Formula & Space group & Theory & Remark & Result \\
\hline
BaPtSi & P2$_1$3 & r2SCAN + spin-orbit coupling & The undoped crystal's own electrons and holes change the coefficient by 10 μV/K or more up to 10²¹ per cm³ at 300 K, up to 10²¹ at 600 K and up to 10²¹ at 900 K, and the second set's often at heavier doping and lower temperature too. Those values hang on the overlap, and on giving electrons and holes the same relaxation time. HSE06 gives these bands no gap & undoped Seebeck coefficient with scattering by density of states (300 K) -10 μV/K; undoped Seebeck coefficient with scattering by density of states (600 K) -19 μV/K; undoped Seebeck coefficient with scattering by density of states (900 K) -27 μV/K \\
ScRhTe & F$\bar{4}$3m & r2SCAN + spin-orbit coupling & The undoped crystal's own electrons and holes change the coefficient by 10 μV/K or more up to 10¹⁹ per cm³ at 900 K, and the second set's often at heavier doping and lower temperature too. Those values hang on the gap, and on giving electrons and holes the same relaxation time. r2SCAN usually makes a gap too narrow. HSE06 gives these bands a gap of 0.91 eV & undoped Seebeck coefficient with scattering by density of states (600 K) 580 μV/K; undoped Seebeck coefficient with scattering by density of states (900 K) 397 μV/K \\